monoclinic C3H6WN2O6 [P2_1/m, no. 11] was studied in r2SCAN, where its theoretical E_g equals 3.8 eV.

rhombohedral Y2MoAl3 [R-3m, no. 166] was studied in r2SCAN (remark: metallic, and in good metals electrons carry most of the heat), where its electronic thermal conductivity κ_e at 300 K estimated using the Wiedemann-Franz law equals 12 W/(m·K), its bulk/shear modulus ratio equals 1.52, its speed of longitudinal sound waves equals 6.08 km/s, its shear wave velocity equals 3.60 km/s, its Debye sound velocity v_D equals 3.99 km/s, its Debye temperature equals 437 K and its minimum lattice thermal conductivity κ_min equals 1.0 W/(m·K).